- Eu2H2IBr [P4mm]: r2SCAN+rVV10 total magnetic moment per formula unit 14.00 μB